Computed values

DFT (r2SCAN) predicts that ottemannite ditin trisulfide (temperature: 600, carriers: electrons, doping: 19) has a best-to-worst-axis S²σ ratio at 600 K from AMSET, at the electron concentration that maximizes the best-axis S²σ of 2.4, a maximum n-type thermoelectric figure of merit at 600 K for an assumed κL of 0.69, an electron deformation potential of 2.1 eV and an ion-clamped dielectric constant passed to AMSET of 8.6.